Calculated properties

Sc4NiAl12 (Im-3m) by r²SCAN → modulus of rigidity (G) 73.6 GPa, elastic modulus 176 GPa, Poisson ratio (ν) 0.20, crystal density 3.27 g/cm^3, modulus of hydrostatic compression 97.5 GPa, A^U 0.00
neptunium trisulfide (NpS3) (P21/m) by r2SCAN+rVV10 → modulus of rigidity (G) 19.1 GPa, elastic modulus 48.5 GPa, Poisson ratio (ν) 0.27, crystal density 5.84 g/cm^3, modulus of hydrostatic compression 31.4 GPa, A^U 1.7
Zr2Al (I4/mcm) by r²SCAN → modulus of rigidity (G) 47.5 GPa, elastic modulus 124 GPa, Poisson ratio (ν) 0.30, crystal density 5.51 g/cm^3, modulus of hydrostatic compression 104 GPa, A^U 1.1; vs experiment: Zr2Al (phase not stated): density = 5.654 g/cm³ (X-ray density)
C1 Fe2 Si2 Y2 (C2/m) by r²SCAN → modulus of rigidity (G) 78.9 GPa, elastic modulus 190 GPa, Poisson ratio (ν) 0.21, crystal density 5.41 g/cm^3, modulus of hydrostatic compression 107 GPa, A^U 0.42